huangite (Al6CaH12O28S4)
functional: r2SCAN+rVV10
root-mean-square displacement of calcium along the c axis at 298 K: 0.085 angstrom
rms thermal displacement of Ca atoms normal to the c axis at 298 K: 0.131 angstrom
root-mean-square displacement of aluminum along the c axis at 298 K: 0.081 angstrom
rms thermal displacement of Al atoms normal to the c axis at 298 K: 0.064 angstrom
root-mean-square displacement of hydrogen along the c axis at 298 K: 0.170 angstrom
rms thermal displacement of H atoms normal to the c axis at 298 K: 0.142 angstrom

AlCo2Nb2Sb [I-42d, no. 122]
functional: DFT (r2SCAN)
root-mean-square displacement of niobium along the c axis at 298 K: 0.058 angstrom
rms thermal displacement of Nb atoms normal to the c axis at 298 K: 0.058 angstrom
root-mean-square displacement of cobalt along the c axis at 298 K: 0.060 angstrom
rms thermal displacement of Co atoms normal to the c axis at 298 K: 0.059 angstrom
root-mean-square displacement of aluminum along the c axis at 298 K: 0.066 angstrom
rms thermal displacement of Al atoms normal to the c axis at 298 K: 0.069 angstrom

Rh2Sn [Pnma, no. 62]
functional: DFT (r2SCAN)
rms displacement of Rh along the a axis at 298 K: 0.079 angstrom
root mean square displacement (RMSD) of Rh along the crystallographic b axis at 298 K: 0.075 angstrom
root-mean-square displacement of rhodium along the c axis at 298 K: 0.073 angstrom
rms displacement of Sn along the a axis at 298 K: 0.078 angstrom
root mean square displacement (RMSD) of Sn along the crystallographic b axis at 298 K: 0.069 angstrom
root-mean-square displacement of tin along the c axis at 298 K: 0.071 angstrom

AgCrSe4Sn [Imma, no. 74]
functional: DFT (r2SCAN)
rms displacement of Ag along the a axis at 298 K: 0.140 angstrom
root mean square displacement (RMSD) of Ag along the crystallographic b axis at 298 K: 0.117 angstrom
root-mean-square displacement of silver along the c axis at 298 K: 0.129 angstrom
rms displacement of Cr along the a axis at 298 K: 0.089 angstrom
root mean square displacement (RMSD) of Cr along the crystallographic b axis at 298 K: 0.090 angstrom
root-mean-square displacement of chromium along the c axis at 298 K: 0.090 angstrom

OTi3 [P312, no. 149]
functional: DFT (r2SCAN)
root-mean-square displacement of titanium along the c axis at 298 K: 0.062 angstrom
rms thermal displacement of Ti atoms normal to the c axis at 298 K: 0.065 angstrom
root-mean-square displacement of oxygen along the c axis at 298 K: 0.065 angstrom
rms thermal displacement of O atoms normal to the c axis at 298 K: 0.069 angstrom

ordered TlTe0.5S1.5 [Pnma, no. 62]
functional: r2SCAN+rVV10
rms displacement of S along the a axis at 298 K: 0.156 angstrom
root mean square displacement (RMSD) of S along the crystallographic b axis at 298 K: 0.136 angstrom
root-mean-square displacement of sulfur along the c axis at 298 K: 0.146 angstrom

AsLaSeSr [R3m, no. 160]
functional: r2SCAN+rVV10
root-mean-square displacement of strontium along the c axis at 298 K: 0.091 angstrom
rms thermal displacement of Sr atoms normal to the c axis at 298 K: 0.095 angstrom
root-mean-square displacement of lanthanum along the c axis at 298 K: 0.087 angstrom
rms thermal displacement of La atoms normal to the c axis at 298 K: 0.083 angstrom
root-mean-square displacement of arsenic along the c axis at 298 K: 0.091 angstrom
rms thermal displacement of As atoms normal to the c axis at 298 K: 0.086 angstrom

Mn2Se4Si [Pnma, no. 62]
functional: DFT (r2SCAN)
rms displacement of Mn along the a axis at 298 K: 0.122 angstrom
root mean square displacement (RMSD) of Mn along the crystallographic b axis at 298 K: 0.124 angstrom
root-mean-square displacement of manganese along the c axis at 298 K: 0.120 angstrom
rms displacement of Si along the a axis at 298 K: 0.097 angstrom
root mean square displacement (RMSD) of Si along the crystallographic b axis at 298 K: 0.099 angstrom
root-mean-square displacement of silicon along the c axis at 298 K: 0.084 angstrom

Ba6N6ORu2 [R-3, no. 148]
functional: DFT (r2SCAN)
root-mean-square displacement of nitrogen along the c axis at 298 K: 0.132 angstrom
rms thermal displacement of N atoms normal to the c axis at 298 K: 0.108 angstrom

Ca2MoO6Zn [P2_1/c, no. 14]
functional: DFT (r2SCAN)
rms displacement of Ca along the a axis at 298 K: 0.088 angstrom
root mean square displacement (RMSD) of Ca along the crystallographic b axis at 298 K: 0.083 angstrom
root-mean-square displacement of calcium along the c axis at 298 K: 0.090 angstrom
rms displacement of Zn along the a axis at 298 K: 0.083 angstrom
root mean square displacement (RMSD) of Zn along the crystallographic b axis at 298 K: 0.080 angstrom
root-mean-square displacement of zinc along the c axis at 298 K: 0.076 angstrom

BaO6RuTe [P312, no. 149]
functional: DFT (r2SCAN)
root-mean-square displacement of oxygen along the c axis at 298 K: 0.099 angstrom
rms thermal displacement of O atoms normal to the c axis at 298 K: 0.094 angstrom

CrSe3Sn [P2_1/m, no. 11]
functional: r2SCAN+rVV10
rms displacement of Cr along the a axis at 298 K: 0.081 angstrom
root mean square displacement (RMSD) of Cr along the crystallographic b axis at 298 K: 0.083 angstrom
root-mean-square displacement of chromium along the c axis at 298 K: 0.098 angstrom
rms displacement of Sn along the a axis at 298 K: 0.097 angstrom
root mean square displacement (RMSD) of Sn along the crystallographic b axis at 298 K: 0.106 angstrom
root-mean-square displacement of tin along the c axis at 298 K: 0.121 angstrom

Al3Ru2 [I4/mmm, no. 139]
functional: DFT (r2SCAN)
root-mean-square displacement of ruthenium along the c axis at 298 K: 0.062 angstrom
rms thermal displacement of Ru atoms normal to the c axis at 298 K: 0.053 angstrom
root-mean-square displacement of aluminum along the c axis at 298 K: 0.066 angstrom
rms thermal displacement of Al atoms normal to the c axis at 298 K: 0.068 angstrom

schaurteite (Ca3Ge(SO4)2(OH)6·3H2O)
functional: DFT (r2SCAN)
root-mean-square displacement of sulfur along the c axis at 298 K: 0.074 angstrom
rms thermal displacement of S atoms normal to the c axis at 298 K: 0.089 angstrom
root-mean-square displacement of oxygen along the c axis at 298 K: 0.099 angstrom
rms thermal displacement of O atoms normal to the c axis at 298 K: 0.122 angstrom

GeMnTe4Tl2 [I-42m, no. 121]
functional: r2SCAN+rVV10
root-mean-square displacement of tellurium along the c axis at 298 K: 0.135 angstrom
rms thermal displacement of Te atoms normal to the c axis at 298 K: 0.135 angstrom

Ba3O5Sc2Te [P4/mmm, no. 123]
functional: DFT (r2SCAN)
root-mean-square displacement of barium along the c axis at 298 K: 0.095 angstrom
rms thermal displacement of Ba atoms normal to the c axis at 298 K: 0.086 angstrom
root-mean-square displacement of scandium along the c axis at 298 K: 0.074 angstrom
rms thermal displacement of Sc atoms normal to the c axis at 298 K: 0.069 angstrom
root-mean-square displacement of oxygen along the c axis at 298 K: 0.107 angstrom
rms thermal displacement of O atoms normal to the c axis at 298 K: 0.091 angstrom

CaTe2O5 [Pbcn]
functional: DFT (r2SCAN)
rms displacement of O along the a axis at 298 K: 0.135 angstrom
root mean square displacement (RMSD) of O along the crystallographic b axis at 298 K: 0.123 angstrom
root-mean-square displacement of oxygen along the c axis at 298 K: 0.149 angstrom

Cu3GeO10P2 [P2_1/m, no. 11]
functional: DFT (r2SCAN)
rms displacement of Cu along the a axis at 298 K: 0.113 angstrom
root mean square displacement (RMSD) of Cu along the crystallographic b axis at 298 K: 0.076 angstrom
root-mean-square displacement of copper along the c axis at 298 K: 0.101 angstrom
rms displacement of Ge along the a axis at 298 K: 0.072 angstrom
root mean square displacement (RMSD) of Ge along the crystallographic b axis at 298 K: 0.070 angstrom
root-mean-square displacement of germanium along the c axis at 298 K: 0.068 angstrom

FHHgO [P2_12_12_1, no. 19]
functional: DFT (r2SCAN)
rms displacement of Hg along the a axis at 298 K: 0.129 angstrom
root mean square displacement (RMSD) of Hg along the crystallographic b axis at 298 K: 0.142 angstrom
root-mean-square displacement of mercury along the c axis at 298 K: 0.110 angstrom
rms displacement of O along the a axis at 298 K: 0.131 angstrom
root mean square displacement (RMSD) of O along the crystallographic b axis at 298 K: 0.149 angstrom
root-mean-square displacement of oxygen along the c axis at 298 K: 0.127 angstrom

F4Sn [I4/mmm, no. 139]
functional: r2SCAN+rVV10
root-mean-square displacement of tin along the c axis at 298 K: 0.093 angstrom
rms thermal displacement of Sn atoms normal to the c axis at 298 K: 0.068 angstrom
root-mean-square displacement of fluorine along the c axis at 298 K: 0.118 angstrom
rms thermal displacement of F atoms normal to the c axis at 298 K: 0.116 angstrom

monoclinic FOSc
functional: DFT (r2SCAN)
rms displacement of F along the a axis at 298 K: 0.084 angstrom
root mean square displacement (RMSD) of F along the crystallographic b axis at 298 K: 0.103 angstrom
root-mean-square displacement of fluorine along the c axis at 298 K: 0.105 angstrom

RbY2CuS4 [Cmcm]
functional: DFT (r2SCAN)
rms displacement of Cu along the a axis at 298 K: 0.115 angstrom
root mean square displacement (RMSD) of Cu along the crystallographic b axis at 298 K: 0.114 angstrom
root-mean-square displacement of copper along the c axis at 298 K: 0.101 angstrom
rms displacement of S along the a axis at 298 K: 0.085 angstrom
root mean square displacement (RMSD) of S along the crystallographic b axis at 298 K: 0.093 angstrom
root-mean-square displacement of sulfur along the c axis at 298 K: 0.095 angstrom

BaO2 [Pnma]
functional: DFT (r2SCAN)
rms displacement of Ba along the a axis at 298 K: 0.095 angstrom
root mean square displacement (RMSD) of Ba along the crystallographic b axis at 298 K: 0.084 angstrom
root-mean-square displacement of barium along the c axis at 298 K: 0.092 angstrom
rms displacement of O along the a axis at 298 K: 0.116 angstrom
root mean square displacement (RMSD) of O along the crystallographic b axis at 298 K: 0.117 angstrom
root-mean-square displacement of oxygen along the c axis at 298 K: 0.110 angstrom

BiLuO4 [C2/c, no. 15]
functional: DFT (r2SCAN)
rms displacement of Lu along the a axis at 298 K: 0.066 angstrom
root mean square displacement (RMSD) of Lu along the crystallographic b axis at 298 K: 0.067 angstrom
root-mean-square displacement of lutetium along the c axis at 298 K: 0.069 angstrom
rms displacement of Bi along the a axis at 298 K: 0.061 angstrom
root mean square displacement (RMSD) of Bi along the crystallographic b axis at 298 K: 0.069 angstrom
root-mean-square displacement of bismuth along the c axis at 298 K: 0.057 angstrom

O3Y2 [R-3c, no. 167]
functional: DFT (r2SCAN)
root-mean-square displacement of yttrium along the c axis at 298 K: 0.069 angstrom
rms thermal displacement of Y atoms normal to the c axis at 298 K: 0.065 angstrom
root-mean-square displacement of oxygen along the c axis at 298 K: 0.083 angstrom
rms thermal displacement of O atoms normal to the c axis at 298 K: 0.077 angstrom

Pb(OH)Cl [C2/m]
functional: r2SCAN+rVV10
rms displacement of Pb along the a axis at 298 K: 0.148 angstrom
root mean square displacement (RMSD) of Pb along the crystallographic b axis at 298 K: 0.121 angstrom
root-mean-square displacement of lead along the c axis at 298 K: 0.124 angstrom
rms displacement of O along the a axis at 298 K: 0.125 angstrom
root mean square displacement (RMSD) of O along the crystallographic b axis at 298 K: 0.125 angstrom
root-mean-square displacement of oxygen along the c axis at 298 K: 0.119 angstrom

O6RhSbSn [P4_2nm, no. 102]
functional: DFT (r2SCAN)
root-mean-square displacement of oxygen along the c axis at 298 K: 0.060 angstrom
rms thermal displacement of O atoms normal to the c axis at 298 K: 0.080 angstrom

2H-AlCuO2
functional: DFT (r2SCAN)
root-mean-square displacement of copper along the c axis at 298 K: 0.054 angstrom
rms thermal displacement of Cu atoms normal to the c axis at 298 K: 0.098 angstrom
root-mean-square displacement of aluminum along the c axis at 298 K: 0.063 angstrom
rms thermal displacement of Al atoms normal to the c axis at 298 K: 0.055 angstrom
root-mean-square displacement of oxygen along the c axis at 298 K: 0.058 angstrom
rms thermal displacement of O atoms normal to the c axis at 298 K: 0.064 angstrom

Be2SnSiAs4 [I-4]
functional: DFT (r2SCAN)
root-mean-square displacement of arsenic along the c axis at 298 K: 0.081 angstrom
rms thermal displacement of As atoms normal to the c axis at 298 K: 0.080 angstrom

Cl4CsRb2Tl [P2/m, no. 10]
functional: r2SCAN+rVV10
rms displacement of Cs along the a axis at 298 K: 0.184 angstrom
root mean square displacement (RMSD) of Cs along the crystallographic b axis at 298 K: 0.177 angstrom
root-mean-square displacement of cesium along the c axis at 298 K: 0.176 angstrom
rms displacement of Rb along the a axis at 298 K: 0.182 angstrom
root mean square displacement (RMSD) of Rb along the crystallographic b axis at 298 K: 0.173 angstrom
root-mean-square displacement of rubidium along the c axis at 298 K: 0.186 angstrom

Ca3O8Ta2 [C2/c, no. 15]
functional: DFT (r2SCAN)
rms displacement of Ca along the a axis at 298 K: 0.089 angstrom
root mean square displacement (RMSD) of Ca along the crystallographic b axis at 298 K: 0.079 angstrom
root-mean-square displacement of calcium along the c axis at 298 K: 0.106 angstrom
rms displacement of Ta along the a axis at 298 K: 0.071 angstrom
root mean square displacement (RMSD) of Ta along the crystallographic b axis at 298 K: 0.066 angstrom
root-mean-square displacement of tantalum along the c axis at 298 K: 0.066 angstrom

Li4O6RuTc [C2, no. 5]
functional: DFT (r2SCAN)
rms displacement of Li along the a axis at 298 K: 0.143 angstrom
root mean square displacement (RMSD) of Li along the crystallographic b axis at 298 K: 0.108 angstrom
root-mean-square displacement of lithium along the c axis at 298 K: 0.137 angstrom
rms displacement of Ru along the a axis at 298 K: 0.056 angstrom
root mean square displacement (RMSD) of Ru along the crystallographic b axis at 298 K: 0.054 angstrom
root-mean-square displacement of ruthenium along the c axis at 298 K: 0.061 angstrom